Calculated properties

Task: estimate the r²SCAN + spin-orbit coupling result for Fe₇Ir (space group I4/mmm).
Answer: spin magnetization μ₀M 2.37 T

Q: What does r²SCAN give for NdCuS2 (space group P21/c) (remark: 4f levels left out)?
A: The formation energy relative to the convex hull is 0.0 meV/atom and the mass density is 5.66 g/cc.